Simulation summary

1. monoclinic K2PtO3 (C2/m): PBE net moment 0.00 μB/formula unit
2. hexagonal NpI3 (P6_3/m): LDA+U (remark: not the ground state) magnetic moment per formula unit 4.0 μB
3. alpha-MgCl2: r²SCAN+rVV10 magnetic moment 0.00 μB per formula unit
4. orthorhombic TlSnI3 (Cmcm): r²SCAN+rVV10 total magnetic moment 0.00 μB/formula unit
5. tetragonal LuOI (P4/nmm): r²SCAN+D4 net magnetic moment 0.00 μB/formula unit
6. rhombohedral MgGa2GeO6 (R3): r2SCAN net magnetic moment 0.00 μB/formula unit
7. tetragonal Na3Ni2F7 (I4/mmm): PBE+U magnetic moment 0.00 μB/formula unit
8. tetragonal CaCu2O4 (P4/mnc): r2SCAN magnetic moment 0.00 μB/formula unit
9. orthorhombic CsSb (P2_12_12_1): r²SCAN+D3 M_tot 0.00 μB per formula unit
10. tetragonal FeRh2In (P4/mmm): r²SCAN+SOC (remark: other calculations of this phase find no net moment) magnetic moment per formula unit 4.66 μB
11. tetragonal MnFeZrGe2 (I-4m2): LDA (remark: another spin order may be lower) M_tot 3.42 μB per formula unit
12. triclinic Na3MnTi2S6 (P-1): r2SCAN magnetic moment 0.00 μB/formula unit